DFT results

MgOsF6 (R-3) by HSE → theoretical minimum direct band gap 2.28 eV